Simulation summary

At the DFT-r2SCAN level, BaRu₄Ge₄ (No. 87) shows an ε2 at 0.5 eV excluding the intraband (Drude) term of 34, an ε2 at 0.75 eV excluding the intraband (Drude) term of 40, an ε2 at 1 eV excluding the intraband (Drude) term of 34, an ε2 at 1.25 eV excluding the intraband (Drude) term of 19, an ε2 at 1.5 eV excluding the intraband (Drude) term of 20 and an ε2 at 2 eV excluding the intraband (Drude) term of 18.